Computed values

r²SCAN run on Cs2Zn3N2S [P21] finished: volume of the conventional unit cell = 399.7 Å³, number of formula units Z = 2, volume per atom = 24.98 Å³